First-principles data

We ran r²SCAN on monoclinic BiFeSe (space group P21/c) and found that its energy above hull is 214 meV/atom, its cohesive energy is 3.22 eV/atom, its states at Fermi level is 0.43 per eV per atom, its unenhanced Sommerfeld coefficient is 3.06 mJ/(mol K²), its density is 8.65 g/cm³ and its formation energy with spin-orbit coupling is -0.051 eV/atom.